Calculated properties

RbGeBr3 (Pna2_1), electron transport | HSE06 + spin-orbit coupling | Seebeck coefficient at 900 K (doping 1e+18 per cm³) -680 μV/K | Seebeck coefficient at 900 K (doping 1e+19 per cm³) -483 μV/K | Seebeck coefficient at 900 K (doping 1e+20 per cm³) -296 μV/K | Seebeck coefficient at 900 K (doping 1e+21 per cm³) -139 μV/K
Ag2CuAsS4 (I-4), electron transport | HSE06 + spin-orbit coupling | Seebeck coefficient at 900 K (doping 1e+18 per cm³) -508 μV/K | Seebeck coefficient at 900 K (doping 1e+19 per cm³) -321 μV/K | Seebeck coefficient at 900 K (doping 1e+20 per cm³) -186 μV/K | Seebeck coefficient at 900 K (doping 1e+21 per cm³) -99 μV/K
Zn5Al2S8 (I-4m2), positive charge carriers (holes) | r2SCAN + spin-orbit coupling | Seebeck coefficient at 900 K (doping 1e+18 per cm³) 798 μV/K | Seebeck coefficient at 900 K (doping 1e+19 per cm³) 600 μV/K | Seebeck coefficient at 900 K (doping 1e+20 per cm³) 402 μV/K | Seebeck coefficient at 900 K (doping 1e+21 per cm³) 206 μV/K
Y2Cu2O2TeSe (P4mm), electron transport | r2SCAN + spin-orbit coupling | Seebeck coefficient at 900 K (doping 1e+18 per cm³) -602 μV/K | Seebeck coefficient at 900 K (doping 1e+19 per cm³) -408 μV/K | Seebeck coefficient at 900 K (doping 1e+20 per cm³) -248 μV/K | Seebeck coefficient at 900 K (doping 1e+21 per cm³) -155 μV/K
Na2PdC2 (P-3m1), electron transport | HSE06 + spin-orbit coupling | Seebeck coefficient at 900 K (doping 1e+18 per cm³) -578 μV/K | Seebeck coefficient at 900 K (doping 1e+19 per cm³) -381 μV/K | Seebeck coefficient at 900 K (doping 1e+20 per cm³) -194 μV/K | Seebeck coefficient at 900 K (doping 1e+21 per cm³) -62 μV/K
PbSe3 (P2_1/m), electron transport | r2SCAN + spin-orbit coupling (remark: The undoped crystal's own electrons and holes change the coefficient by 10 μV/K or more up to 10¹⁸ per cm³ at 300 K, up to 10¹⁹ at 600 K and up to 10²⁰ at 900 K, and the second set's often at heavier doping and lower temperature too. Those values, of which some even have their sign reversed, hang on the gap, and on giving electrons and holes the same relaxation time. r2SCAN usually makes a gap too narrow. HSE06 gives these bands a gap of 0.39 eV) | Seebeck coefficient at 900 K (doping 1e+18 per cm³) 90 μV/K | Seebeck coefficient at 900 K (doping 1e+19 per cm³) 51 μV/K | Seebeck coefficient at 900 K (doping 1e+20 per cm³) -159 μV/K | Seebeck coefficient at 900 K (doping 1e+21 per cm³) -114 μV/K
Ca2VO3(AsO4) (Cm), holes | HSE06 + spin-orbit coupling | Seebeck coefficient at 900 K (doping 1e+18 per cm³) 854 μV/K | Seebeck coefficient at 900 K (doping 1e+19 per cm³) 656 μV/K | Seebeck coefficient at 900 K (doping 1e+20 per cm³) 458 μV/K | Seebeck coefficient at 900 K (doping 1e+21 per cm³) 263 μV/K
Bi3NbO7 (C222_1), electron transport | HSE06 + spin-orbit coupling | Seebeck coefficient at 900 K (doping 1e+18 per cm³) -714 μV/K | Seebeck coefficient at 900 K (doping 1e+19 per cm³) -516 μV/K | Seebeck coefficient at 900 K (doping 1e+20 per cm³) -322 μV/K | Seebeck coefficient at 900 K (doping 1e+21 per cm³) -149 μV/K